Calculated properties

formula	symmetry	functional	average E_des (full H2 desorption) [eV per molecule]	total releasable H2 content by weight [%]
Rb2KMg3H9	R-3m	r2SCAN	1.15	3.11